Computed values

Compound; Space group; Method; Result
NbTe3Se8; C2/m; r2SCAN+D3(BJ); "volume of the conventional unit cell 639.9 Å³; number of formula units Z 2"
MnFeCo5Pd; P4/mmm; PET-OMat-S (machine-learned potential); volume of the unit cell (Z = 1) 93.70 Å³
RbO4Cl; Cmcm; PBEsol; "unit cell volume (Z = 4) 474.2 Å³; volume per atom 19.76 Å³"
K3O4F; I4/mmm; PBEsol; "unit cell volume 273.2 Å³; number of formula units Z 2"
ScPdAs; F-43m; r2SCAN; "unit cell volume 226.6 Å³; number of atoms in the cell 12"
Ca2NiIrI; P-6m2; r2SCAN; unit cell volume (5 atoms) 124.7 Å³
MgZn3O4; Cmc21; PBEsol; "cell volume 377.7 Å³; number of formula units Z 4"
K2TaVO6; P4/mmm; PBEsol; "unit-cell volume 118.6 Å³; number of formula units Z 1; volume per atom 11.86 Å³"
hcp La; P63/mmc; PBEsol; "cell volume V 69.06 Å³; number of atoms in the cell 2"
LiNbSO; Pmm2; PBE; cell volume V (Z = 1) 61.54 Å³
Zr2AgGa; P4/mmm; LDA; "unit-cell volume 72.12 Å³; number of atoms in the cell 4"
MnFe3Pt2Ni2; Pmmm; r2SCAN+rVV10; unit cell volume (8 atoms) 102.7 Å³